First-principles data

- amorphous SiO2/HfO2 with a dipole layer of La oxide: r2SCAN meta-GGA (remark: a learned potential made the glass) additional thickness 2.96 Å, E_form per cation w.r.t. crystalline oxide -0.531 eV